We ran r2SCAN on Sr2LaNbN4 (Pmn21) and found that its maximum polar LO phonon wavenumber is 772 cm^-1.
When Sr4GeN4 (C2/c) is calculated with r2SCAN, the maximum polar LO phonon wavenumber is 655 cm^-1.